At the r2SCAN+D3 level, NaBiO2 [C2/c] shows a total magnetic moment per formula unit of 0.00 μB.